| Compound | Symmetry | System | Functional | Remark | Result |
|---|---|---|---|---|---|
| CF2Sc2 | R-3m, No. 166 | - | MGGAC | doubtful | hole mass (harmonic mean over directions) 1.081 m_e |
| CaCuS3Y | C2/m, No. 12 | - | r2SCAN+D3(BJ)-ATM | doubtful | hole mass (harmonic mean over directions) 0.593 m_e |
| lanthanum(III) iodide | - | freestanding sheet | PBEsol | - | hole mass (harmonic mean over directions) 0.450 m_e |
| CdZn2Te3 | Imm2 | - | r²SCAN | - | hole mass (harmonic mean over directions) 0.252 m_e |
| Ba3O5Sn | P-43m, No. 215 | - | OFR2 | doubtful | hole mass (harmonic mean over directions) 1.102 m_e |
| RbMgBi | P4/nmm | - | TASK | doubtful | hole mass (harmonic mean over directions) 0.542 m_e |
| Br6SbTl3 | Fm-3m, No. 225 | - | LDA (VWN) | - | hole mass (harmonic mean over directions) 0.083 m_e |
| Be2S3Te2Zn3 | R3m, No. 160 | - | r²SCAN | - | hole mass (harmonic mean over directions) 0.347 m_e |
| Li2Ta3Nb3O16 | C2 | - | LDA | - | hole mass (harmonic mean over directions) 1.886 m_e |
| cesium bromodichloride | P63/mmc, No. 194 | +1% isotropic strain within the (0001) plane | TASK | doubtful | hole mass (harmonic mean over directions) 2.853 m_e |
| BaSc2S4O12 | P-1 | - | mBEEF | - | hole mass (harmonic mean over directions) 1.972 m_e |
| NbO4Rb3 | I-42m, No. 121 | +1.5% isotropic strain within the (100) plane | vdW-DF-C09 | - | hole mass (harmonic mean over directions) 3.528 m_e; energy relative to the unstrained cell 1.127 meV/atom; mean in-plane stress, positive in tension 0.480 GPa |
| ordered In0.6Ga0.4As0.4Sb0.6 | R3m, No. 160 | - | HISS | doubtful: the gap is so narrow that the bands may be inverted | hole mass (harmonic mean over directions) 0.084 m_e |
| Ge2Mo3Si4 | C2, No. 5 | - | HISS | doubtful | hole mass (harmonic mean over directions) 0.483 m_e |
| Hf2N2Te | Immm, No. 71 | - | r²SCAN | - | hole mass (harmonic mean over directions) 0.668 m_e |
| ordered FrCs0.5Rb0.5PtH2 | Amm2, No. 38 | - | PBEsol | doubtful | hole mass (harmonic mean over directions) 0.934 m_e |
| S8Sn3Ti | P2/m, No. 10 | freestanding sheet, 2 monolayers | r2SCAN+D3(BJ) | - | hole mass (harmonic mean over directions) 0.360 m_e |
| ordered ZnSe0.75Te0.25 | P3m1, No. 156 | - | r²SCAN | - | hole mass (harmonic mean over directions) 0.312 m_e |
| O5STi3 | P31m, No. 157 | - | r2SCAN+D3(BJ) | doubtful | hole mass (harmonic mean over directions) 1.471 m_e |
| Ba3HfO7Zr | Cmcm, No. 63 | - | PBEsol | doubtful | hole mass (harmonic mean over directions) 1.426 m_e |
| lead(II) zirconate | R-3c, No. 167 | +4.5% shear deformation between [1-100] and [0001] | WC | doubtful | hole mass (harmonic mean over directions) 0.805 m_e |
| CsO8ScSe2 | P-3m1, No. 164 | - | r²SCAN | doubtful: two programs disagree under PBEsol | hole mass (harmonic mean over directions) 2.915 m_e |
| BaLaO6SrTa | Cm, No. 8 | - | PBEsol | doubtful | hole mass (harmonic mean over directions) 3.202 m_e |
| ordered In0.75Ga0.25Se | Pm, No. 6 | freestanding sheet, 1 layer thick | rev-vdW-DF2 | doubtful | hole mass (harmonic mean over directions) 6.308 m_e |